Simulation summary

Q: What does DFT-HSE06 give for monoclinic KAgAcScSe₄ (P2/m)?
A: The theoretical energy gap is 2.21 eV.

Q: What does DFT-HSE06 give for triclinic Hf₃ZrO₈ (P1)?
A: The theoretical energy gap is 5.80 eV.

In the lab, La2O3 (P-3m1) shows a band gap of 5.4 eV.
Q: What does r²SCAN+rVV10 give for hexagonal La2O3 (P-3m1)?
A: The theoretical energy gap is 4.17 eV.

Task: estimate the DSH result for monoclinic MgVI₄ (P2/m).
Answer: theoretical energy gap 5.04 eV

Task: estimate the DFT-r2SCAN result for cubic CoO (F4̄3m) (moments at tetrahedral angles).
Answer: theoretical energy gap 0.65 eV

Q: What does DFT-HSE06 give for tetragonal CsCl₂F (P4/mmm)?
A: The theoretical energy gap is 4.10 eV.

Task: estimate the DFT-HSE06 result for tetragonal Ti₃Mo₅ (P4/mmm) (+2.4% equibiaxial strain in (110)).
Answer: theoretical energy gap 0.00 eV

Task: estimate the DFT-HSE06 result for trigonal Sr₃Fe₂PbO₉ (P3̄m1).
Answer: theoretical energy gap 0.00 eV